Calculated properties

We ran RPA@r2SCAN on rhombohedral B2Mo and found that its ΔHf is -0.43 eV per atom. Measurements on B2Mo (hexagonal, P6/mmm) find a formation enthalpy of -96.3 kJ/mol, or -0.333 eV/atom (298 K).

When Fe3MoO6 (iron molybdenum oxide) (space group R3) is calculated with r2SCAN+U, the ΔHf is -1.75 eV per atom.